DFT results

r2SCAN gives Ti₉SnSi₂C₆ (R3m) a magnetization M of 0.00 μB/atom. r2SCAN predicts that TiSb (P213) has a mean net atomic charge of Ti from Bader analysis of 1.15 e and a mean net atomic charge of Sb from Bader analysis of -1.15 e.